r2SCAN + SOC run on InY₂RbS₄ (#187) finished: valence-band spin-splitting energy = 0.00 meV, CB spin splitting = 150 meV
r2SCAN + SOC run on cesium bismuthide (Cs₃Bi) (#225) finished: valence-band spin-splitting energy = 0.00 meV, linear spin-splitting coefficient for holes = 0.00 eV Å, CB spin splitting = 0.00 meV, coefficient α of the linear-in-k spin splitting in the conduction band = 0.00 eV Å
r2SCAN + SOC run on CaMgAsO₄F (#15) finished: valence-band spin-splitting energy = 0.00 meV, linear spin-splitting coefficient for holes = 0.00 eV Å, CB spin splitting = 0.00 meV, coefficient α of the linear-in-k spin splitting in the conduction band = 0.00 eV Å
r2SCAN + SOC run on Cs5AgF6 (C2/m) finished: valence-band spin-splitting energy = 0.00 meV, linear spin-splitting coefficient for holes = 0.00 eV Å, CB spin splitting = 0.00 meV, coefficient α of the linear-in-k spin splitting in the conduction band = 0.00 eV Å
r2SCAN + SOC run on C₇H₇NO₃ (#2) finished: valence-band spin-splitting energy = 0.00 meV, linear spin-splitting coefficient for holes = 0.00 eV Å, CB spin splitting = 0.00 meV, coefficient α of the linear-in-k spin splitting in the conduction band = 0.00 eV Å
r2SCAN + SOC run on ZnMg₃O₄ (#47) finished: valence-band spin-splitting energy = 0.00 meV, linear spin-splitting coefficient for holes = 0.00 eV Å, CB spin splitting = 0.00 meV, coefficient α of the linear-in-k spin splitting in the conduction band = 0.00 eV Å
r2SCAN + SOC run on Tl2BeSnSe4 (I-4) finished: valence-band spin-splitting energy = 0.00 meV, CB spin splitting = 270 meV
r2SCAN + SOC run on Tl₂SrSe₂O₈ (#166) finished: valence-band spin-splitting energy = 0.00 meV, linear spin-splitting coefficient for holes = 0.00 eV Å, CB spin splitting = 0.00 meV, coefficient α of the linear-in-k spin splitting in the conduction band = 0.00 eV Å
r2SCAN + SOC run on Zn₄P₆N₁₂S (#217) finished: valence-band spin-splitting energy = 0.00 meV, CB spin splitting = 0.00 meV
r2SCAN + SOC run on PbBAsS₄ (#4) finished: valence-band spin-splitting energy = 14 meV, CB spin splitting = 110 meV
r2SCAN + SOC run on C₁₀H₁₀N₆O (#15) finished: valence-band spin-splitting energy = 0.00 meV, linear spin-splitting coefficient for holes = 0.00 eV Å, CB spin splitting = 0.00 meV, coefficient α of the linear-in-k spin splitting in the conduction band = 0.00 eV Å
r2SCAN + SOC run on Ti₃Ca₄O₁₀ (#139) finished: valence-band spin-splitting energy = 0.00 meV, linear spin-splitting coefficient for holes = 0.00 eV Å, CB spin splitting = 0.00 meV, coefficient α of the linear-in-k spin splitting in the conduction band = 0.00 eV Å